Computed values

PBE+U run on Ni2TeSe2O8 (C2/c) finished: conventional cell volume (Z = 4) = 763.9 Å³
rev-vdW-DF2 run on Ni3PtO8 (P-3m1) finished: conventional cell volume (Z = 1) = 124.6 Å³, volume per atom = 10.38 Å³
PET-MAD-S 1.6 (machine-learned potential) run on Ba-Sn compound Ba3Sn2 (P43212) finished: conventional cell volume = 792.6 Å³, number of atoms in the cell = 20
DFT-PBEsol run on strontium antimonide (SrSb2) (P21/m) finished: conventional cell volume = 182.4 Å³, number of formula units Z = 2, volume per atom = 30.40 Å³
PBE+D3(BJ) run on calcium tin fluoride (CaSnF4) (P4/nmm) finished: conventional cell volume = 181.6 Å³, number of formula units Z = 2
r2SCAN+rVV10 run on CoIr3Sb4Se4 (R3) finished: conventional cell volume (hexagonal axes) = 699.9 Å³, number of formula units Z = 3
DFT (LDA) run on fcc palladium finished: conventional cell volume (4 atoms) = 56.27 Å³
r2SCAN-L run on V5Ir (Cmmm) finished: conventional cell volume (12 atoms) = 160.7 Å³, volume per atom = 13.40 Å³
CHGNet 0.3.0+D3(BJ) (machine-learned potential) run on SrCaTi2O6 (Cmcm) finished: conventional cell volume = 464.3 Å³, number of formula units Z = 4, volume per atom = 11.61 Å³
HSEsol run on Pt-Ni-Cu-Ga compound Pt4NiCuGa2 (P4/mmm) finished: conventional cell volume = 107.7 Å³, number of formula units Z = 1
r2SCANh run on NaIn(TeO3)2 (Pbca) finished: conventional cell volume = 1202 Å³, number of formula units Z = 8
DFT-r2SCAN run on orthorhombic zinc tin nitride (Pna21) finished: conventional cell volume (Z = 4) = 215.5 Å³